Simulation summary

Compound & Symmetry & Method & Result \\
\hline
HT-TiPtGe & - & r²SCAN & states at the Fermi level per eV per atom of its element (Ti 3d) 0.26; states at the Fermi level per eV per atom of its element (Pt 5d) 0.060; states at the Fermi level per eV per atom of its element (Ge 4s) 0.002; states at the Fermi level per eV per atom of its element (Ge 4p) 0.033 \\
Ca$_2$Pt$_4$ZnGe$_3$ & P$\bar{4}$m2 & r²SCAN & states at the Fermi level per eV per atom of its element (Ca 3d) 0.38; states at the Fermi level per eV per atom of its element (Pt 5d) 0.42; states at the Fermi level per eV per atom of its element (Zn 3d) 0.012; states at the Fermi level per eV per atom of its element (Ge 4s) 0.046; states at the Fermi level per eV per atom of its element (Ge 4p) 0.54 \\
Zn$_{12}$Bi & I4/mmm & r²SCAN & states at the Fermi level per eV per atom of its element (Zn 3d) 0.008; states at the Fermi level per eV per atom of its element (Bi 6s) 0.002; states at the Fermi level per eV per atom of its element (Bi 6p) 0.43 \\
TaAu$_3$ & Pmmn & r²SCAN & states at the Fermi level per eV per atom of its element (Ta 5d) 0.84; states at the Fermi level per eV per atom of its element (Au 5d) 0.078 \\
Ag$_3$Ga$_2$Al & Pmmn & r²SCAN & states at the Fermi level per eV per atom of its element (Ag 4d) 0.051; states at the Fermi level per eV per atom of its element (Ga 4s) 0.10; states at the Fermi level per eV per atom of its element (Ga 4p) 0.28; states at the Fermi level per eV per atom of its element (Al 3p) 0.26 \\
Ti$_2$Fe$_4$Al$_3$ & P$\bar{3}$m1 & r²SCAN & states at the Fermi level per eV per atom of its element (Ti 3d) 0.15; states at the Fermi level per eV per atom of its element (Fe 3d) 0.24; states at the Fermi level per eV per atom of its element (Al 3p) 0.058 \\
MnFe$_2$CuN & P4/mmm & r²SCAN & states at the Fermi level per eV per atom of its element (Mn 3d) 0.27; states at the Fermi level per eV per atom of its element (Fe 3d) 0.59; states at the Fermi level per eV per atom of its element (Cu 3d) 0.091; states at the Fermi level per eV per atom of its element (N 2p) 0.11 \\
SrPdAu & Imma & r²SCAN & states at the Fermi level per eV per atom of its element (Sr 4d) 0.22; states at the Fermi level per eV per atom of its element (Pd 4d) 0.098; states at the Fermi level per eV per atom of its element (Au 5d) 0.045 \\